formula  symmetry  functional  result
ordered PbGe0.6Si0.4  #160  DFT-PBEsol  unit cell volume (hexagonal axes) 827.9 Å³; number of atoms in the cell 30; volume per atom 27.60 Å³
ScInN2  P4/mmm  DFT-PBE  cell volume 48.98 Å³; number of formula units Z 1
sphalerite (ZnS)  -  PET-OMAD-S+D3(BJ) (machine-learned potential)  cell volume 149.4 Å³; number of formula units Z 4
As1 Cu2 Ge4 Sb5  #8  DFT-HSE06  unit-cell volume 641.6 Å³; number of formula units Z 2